Simulation summary

Calculations on AlPtU (P-62m, hexagonal) with DFT-r2SCAN yield an average volume per atom of 19.9 Å³/atom.
With r2SCAN+U, we obtain for CsCe(CO3)2 (C2/c, #15) a number of 2p electrons per carbon atom in filled states of 1.4, a C 2p-band center vs. VBM (occupied states) of -7.83 eV, a number of 2p electrons per oxygen atom in filled states of 4.7 and an O 2p-band center vs. VBM (occupied states) of -4.94 eV.
With HSE06+SOC, we obtain for electrons in Rb3(B12H12)Br (R-3m) a thermopower S with 1e+18 carriers/cm³ at 300 K of -384 μV/K, a thermopower S with 1e+19 carriers/cm³ at 300 K of -195 μV/K and a thermopower S with 1e+20 carriers/cm³ at 300 K of -59 μV/K.
With r2SCAN+D3(BJ), we obtain for AcMgGeBr (R-3m, rhombohedral) (at a pressure of 1.5 GPa) a lowest ω<sub>opt</sub>(Γ) (< 0 if imaginary) of 40.39 cm^-1.
Calculations on La2Au6In (P-3m1) with DFT-r2SCAN yield a number of 5d electrons per lanthanum atom in filled states of 2.1, a normalized first moment of the occupied La 5d projected density of states about E<sub>F</sub> of -3.04 eV, a number of 4f electrons per lanthanum atom in filled states of 0.2, a normalized first moment of the occupied La 4f projected density of states about E<sub>F</sub> of -2.46 eV, a number of 5d electrons per gold atom in filled states of 9.6 and a normalized first moment of the occupied Au 5d projected density of states about E<sub>F</sub> of -4.62 eV.
Calculations on AuNdBaSe<sub>2</sub>S (Cmcm, orthorhombic) with r2SCAN+rVV10 yield an electron m* (∥ a) of 0.46 m0, an effective electron mass in the c direction of 0.99 m0 and an effective mass of electrons along the crystallographic b axis of 1.2 m0.
Calculations on the HgCdTe<sub>2</sub>(100) [zincblende (110)]/InI(010) heterojunction with r2SCAN+rVV10 with HSE06 band edges yield a valence-band edge of the film above that of the substrate of 0.05 eV and a conduction-band edge of the film above that of the substrate of -0.93 eV.
Calculations on double perovskite barium magnesium tungstate (Fm-3m, cubic) with DFT-r2SCAN yield a highest O NQR frequency of 0.283 MHz.